{"formula": "cubic NiB₄O₇", "sg": "F4̄3m, cubic", "xc": "r2SCAN+U", "maximum atomic magnetic moment μ_max [Bohr magnetons]": 1.71, "saturation magnetization [T]": 0.00, "ferromagnetic stabilization energy relative to the lowest competing magnetic order [meV per magnetic atom]": -11}